DFT results

We ran r2SCAN+rVV10 on Fr4CuSb2Cl12 (C2/m) and found that its volume is 30 Å³/atom.